{"formula": "tetragonal AgCo₂Ni₃", "sg": "P4/mmm", "case": "(001) biaxial strain, ε = +1.5%", "xc": "r2SCAN+SOC", "density of states within about 0.2 eV of the Fermi level [states/eV per atom]": 0.852, "largest spin moment on one atom [μB]": 2.015, "largest orbital moment on one atom, in size [μB]": 0.082}
{"formula": "orthorhombic CoNbTa₂W₆", "sg": "Amm2", "xc": "DFT-HSE06", "density of states within about 0.2 eV of the Fermi level [states/eV per atom]": 0.417, "spin polarisation near the Fermi level [%]": 7.83, "largest spin moment on one atom [μB]": 2.018}
{"formula": "face-centered cubic aluminium", "case": "sheared by +1.12% between the [001] and [110] axes", "xc": "mTASK", "density of states within about 0.2 eV of the Fermi level [states/eV per atom]": 0.281, "mean Fermi velocity [10⁵ m/s]": 17.25}
{"formula": "rhombohedral NOZr₃", "sg": "R3̄", "case": "sheared by +1.12% between the [11̄00] and [0001] axes", "xc": "DFT-PBEsol", "density of states within about 0.2 eV of the Fermi level [states/eV per atom]": 0.492, "energy relative to the unstrained cell [meV/atom]": 0.615, "shear stress [GPa]": 1.250}
{"formula": "MoRu3Ni2", "sg": "Amm2", "case": "+2% uniaxial strain along [100], other dimensions held", "xc": "r2SCAN+rVV10", "density of states within about 0.2 eV of the Fermi level [states/eV per atom]": 1.024, "energy relative to the unstrained cell [meV/atom]": 8.122, "uniaxial stress, positive in tension [GPa]": 9.991}
{"formula": "Sc3TiSn2N2", "sg": "P3m1", "xc": "DFT (LDA)", "density of states within about 0.2 eV of the Fermi level [states/eV per atom]": 0.402}
{"formula": "TaCoRu", "sg": "P63/mmc", "xc": "HISS", "density of states within about 0.2 eV of the Fermi level [states/eV per atom]": 0.326}
{"formula": "rhombohedral In₄PdPt₂", "sg": "R3̄m", "case": "(101̄1) facet, 10.8 Å thick film", "xc": "DFT-PBEsol", "remark": "doubtful: the k-mesh, or the interpolation on it, may be too coarse", "density of states within about 0.2 eV of the Fermi level [states/eV per atom]": 0.427}